- Magnéli phase V5O9 (P-1): r2SCAN+U phonon free energy at 50 K 70 meV/atom, phonon free energy at 100 K 69 meV/atom, phonon free energy at 200 K 63 meV/atom, phonon free energy at 298 K 50 meV/atom, phonon free energy at 600 K -25 meV/atom, phonon free energy at 1000 K -181 meV/atom
- LaAsTe (Pnma, orthorhombic): r2SCAN+rVV10 phonon free energy at 50 K 21 meV/atom, phonon free energy at 100 K 15 meV/atom, phonon free energy at 200 K -10 meV/atom, phonon free energy at 298 K -47 meV/atom, phonon free energy at 600 K -205 meV/atom, phonon free energy at 1000 K -474 meV/atom